Computed values

| compound | space group | system | method | remark | surface energy σ [J m⁻²] |
|---|---|---|---|---|---|
| LaVGe3(30-31) slab | P63/mmc | - | r2SCAN+rVV10 | - | 1.49 |
| ZrNiAl | P-62m | (0001) surface, no spin | r2SCAN | - | 2.17 |
| ordered HfTe0.5Se0.5(0001) slab | P-6m2 | - | r2SCAN | - | 1.20 |
| LaOs4B4(100) slab | P42/n | terminated by half a plane of La over Os | r2SCAN | - | 2.40 |
| Ca2RuSbO7(110) slab | Imma | - | r2SCAN | - | 1.33 |
| FeSeO | P21/c | (010) surface, 5.2 Å film | PBEsol | - | 0.78 |
| Y2Ni2Sn(010) slab | Immm | slab thickness = 8.3 Å | LDA | doubtful: it includes the strain energy of another functional's geometry | 1.46 |
| Mg2VO3(100) slab | Ibam | - | r2SCAN+U | - | 1.25 |
| NiAs-type NiTe | P63/mmc | (20-21) surface | r2SCAN | - | 0.43 |
| 1T'''-moly disulfide(0001) slab | P31m | - | r2SCAN+rVV10 | - | 0.20 |
| nickeline (nickel monoarsenide) | P63/mmc | (11-22) facet, NSP calculation | r2SCAN | - | 0.95 |
| Ti4N5 | I4/m | (130) surface | PBEsol | - | 1.32 |
| Li5SbTe(111) slab | I41md | - | r2SCAN+rVV10 | - | 0.54 |
| Ba3Ru2O7 | I4/mmm | (103) surface, ending in half a plane of O over Ba | r2SCAN | - | 1.26 |
| HfTiTaC2N(10-14) slab | P63mc | - | r2SCAN | - | 2.74 |
| TaW3B4 | Pm | (210) surface | r2SCAN | - | 2.48 |
| Sr2IrSi3 | Fmmm | (010) surface, ending in half a plane of Sr over IrSi3 | r2SCAN | - | 1.12 |
| YAuAl(001) slab | Pnma | terminated by Y over Au | r2SCAN | - | 1.54 |
| chromium diphosphide(001) slab | C2/m | terminated by P over Cr | r2SCAN | - | 1.70 |
| bismuth orthosilicate(110) slab | I-43d | - | r2SCAN+rVV10 | - | 1.02 |
| InTe | Pm-3m | (111) surface | r2SCAN+rVV10 | - | 0.12 |
| Rb4O | I4/mmm | (001) surface | r2SCAN+rVV10 | - | 0.12 |
| MgAu6Zn5(001) slab | Immm | slab thickness = 13.1 Å | r2SCAN | - | 0.93 |
| HoScRe3Os(20-21) slab | P63mc | - | r2SCAN | - | 2.59 |
| Be8Ge8BiP15(001) slab | P1 | - | r2SCAN | - | 0.84 |
| Ni6Zn2C(111) slab | Fm-3m | slab thickness = 8.3 Å | r2SCAN | - | 2.14 |
| BaTb2Rh3Ir3(0001) slab | P-3m1 | - | r2SCAN | - | 0.76 |
| vanadium(III) oxyfluoride(001) slab | P41212 | slab thickness = 4.6 Å | WC | doubtful: it includes the strain energy of another functional's geometry | 1.45 |
| V5Pt | C2/m | (010) surface | r2SCAN | - | 2.97 |
| Au7CdAl2 | I4/mmm | (116) surface | r2SCAN | - | 0.90 |
| GdRuO4 | P21/c | (001) surface, 3.6 Å film | SevenNet-l3i5 (machine-learned potential) | not the ground state | 0.75 |
| LaAcB4C2 | R-3m | (10-14) surface | r2SCAN | - | 1.10 |